First-principles data

Mn1 Ni1 O3 (C2/m, monoclinic) / r²SCAN+U / volume of the conventional unit cell 206.8 Å³ / number of formula units Z 4
Al1 Cd15 P1 Te31 Zn16 (Cm, monoclinic) / DFT (r2SCAN) / unit cell volume 4009 Å³ / number of atoms in the cell 128
TaRhGe (Pnma) / DFT (r2SCAN) / conventional cell volume 182.8 Å³ / number of formula units Z 4
Li2 P2 Sn1 (P3̄m1, trigonal) / DFT (PBEsol) / unit cell volume (Z = 1) 88.21 Å³